O6 Pb2 Ru1 Ta1 in No. 225 was studied in r2SCAN meta-GGA (remark: another spin order may be lower), where its magnetic moment equals 1.0 μB/formula unit.

Within r2SCAN meta-GGA, Ga2 Ge2 Ta1 in No. 84 is found to have a magnetic moment of 0.00 μB/formula unit.

caesium triiodide (CsI3) in No. 62 was studied in r2SCAN meta-GGA, where its net magnetisation equals 0.00 μB per formula unit.

Na2 O6 Si1 U1 in No. 84 was studied in r2SCAN meta-GGA, where its net moment equals 0.00 μB/formula unit.

Co1 Cr4 Mn1 O8 in No. 216 was studied in r2SCAN+U, where its magnetic moment per formula unit equals 4.00 μB.

Within DFT-LDA, FeRuPd2Ni4B4 in Amm2 (remark: another spin order may be lower) is found to have a magnetic moment of 2.36 μB/formula unit.

Ag1 Br5 K1 Pu1 in No. 15 was studied in r2SCAN+U, where its total magnetic moment per formula unit equals 5.00 μB.

Within r2SCAN meta-GGA, N4 Ti3 V1 in No. 166 is found to have a magnetic moment of 0.00 μB/formula unit.